{"formula": "RhCaSi3", "sg": "I4mm", "xc": "DFT (r2SCAN)", "volume of the unit cell (10 atoms) [Å³]": 171.2, "volume per atom [Å³]": 17.12}
{"formula": "BAlNP", "sg": "Pmc2_1", "xc": "PET-OMAD-S (machine-learned potential)", "volume of the unit cell [Å³]": 87.02, "number of formula units Z": 2}
{"formula": "BaPd2Ag3", "sg": "P6/mmm", "xc": "DFT (r2SCAN)", "volume of the unit cell [Å³]": 126.1, "number of atoms in the cell": 6}
{"formula": "Bi4Re16Ta14Hf4Li", "sg": "Cm", "xc": "DFT (r2SCAN)", "volume of the unit cell [Å³]": 1431, "number of formula units Z": 2, "volume per atom [Å³]": 18.35}